Calculated properties

IrCoAl2 in P4/mmm was studied in HSE, where its computed band gap equals 0.0 eV.

Within optB88-vdW, CsAg2RhF6 in R-3 (under uniaxial strain of +1.6% in the [11-20] direction) is found to have a computed band gap of 1.6 eV.

Within r²SCAN, Cu9SbAs2S12 in I-42m is found to have a computed band gap of 0.0 eV.

Within HSE, NaBaOsReO6 in F-43m is found to have a computed band gap of 0.7 eV.